DFT results

Compound	Space group	System	Method	Remark	Result
barium titanium oxide BaTi10O20	No. 2	(01-1) surface, outermost layer Ba, subsurface 5 O	r2SCAN+U	-	theoretical gap at face 0.58 eV
Sc2MgZr intermetallic	No. 160	-	r²SCAN	-	colour CIELAB (L*) 80; colour CIELAB (a*) 5; colour CIELAB (b*) 8; colour CIELAB (C*) 9
CuAsBrCl6	No. 1	-	r2SCAN+U+rVV10	-	energy above hull 83 meV/atom; density 2.86 g/cm³
NiAl(110) on Ta2O5(100) (B-type pentoxide structure)	-	-	r2SCAN+rVV10	this method failed its lab check	work of separation 0.84 J/m²; work of adhesion (at most twice the metal's surface energy) 0.84 J/m²; contact angle 125 degrees